WSi2O7 (space group C2)
functional: PET-MAD, harmonic, at constant volume, on a structure that the potential relaxed and DFT didn't
harmonic heat capacity at 298 K by a learned potential: 165 J/(mol K)